First-principles data

| compound | symmetry | method | result |
|---|---|---|---|
| ordered MgTe$_{0.5}$Se$_{0.5}$ | Cm | DFT (PBEsol) | average distance between Te and its 4 nearest neighbours 2.760 angstrom; average distance between Se and its 4 nearest neighbours 2.603 angstrom |
| WIrO4 | Cmmm | WC | computed band-gap energy 0.00 eV |
| Gd$_2$AgO$_4$ | Cmce | r2SCAN meta-GGA | highest magnetic moment on any atom 6.85 μB; magnetization 0.00 T; energy of the lowest non-ferromagnetic order relative to the ferromagnetic state -5 meV per magnetic atom |
| SrTa$_2$Cl$_{12}$ | I$\bar{4}$2d | HSE06 hybrid DFT | computed minimum direct energy gap 4.03 eV; computed band-gap energy (incl. SOC) 3.96 eV |